1. CsMo30Sb12P24 (Pm): r2SCAN+rVV10 unit cell volume (Z = 1) 1282 Å³, volume per atom 19.14 Å³
2. spinel cadmium aluminum oxide (Fd-3m): PBEsol volume of the unit cell 591.5 Å³, number of atoms in the cell 56
3. Zn2FeCr3O8 (R-3m): r2SCAN+U cell volume (hexagonal axes, Z = 3) 438.1 Å³
4. Al5C3P (P63mc): PBEsol cell volume V (Z = 2) 236.9 Å³, volume per atom 13.16 Å³
5. BaSe (barium monoselenide) (P63mc): PBEsol+D3(BJ) unit cell volume (8 atoms) 320.0 Å³
6. Mn9Si2Ge (P-3m1): PBEsol cell volume V 134.9 Å³, number of atoms in the cell 12
7. GdFe2Si2 (I4/mmm): PBEsol volume of the unit cell 146.3 Å³, number of formula units Z 2, volume per atom 14.63 Å³
8. BaC2O4 (I4/mcm): PBE0 unit cell volume (Z = 4) 394.5 Å³